We ran r²SCAN on Au2 Mg2 Zn1 (space group Immm) (remark: metallic, and in good metals electrons carry most of the heat) and found that its K/G is 3.82, its longitudinal elastic wave velocity (vl) is 3.57 km s⁻¹, its S-wave velocity VS is 1.57 km s⁻¹, its average speed of sound is 1.78 km s⁻¹, its θD is 200 K and its glass limit of κ_lat is 0.53 W/(m·K).
We ran r²SCAN on Ir1 La1 P2 Pt1 (space group P4/nmm) (remark: metallic, and in good metals electrons carry most of the heat) and found that its K/G is 2.50, its longitudinal elastic wave velocity (vl) is 4.81 km s⁻¹, its S-wave velocity VS is 2.46 km s⁻¹, its average speed of sound is 2.76 km s⁻¹, its θD is 316 K and its glass limit of κ_lat is 0.80 W/(m·K).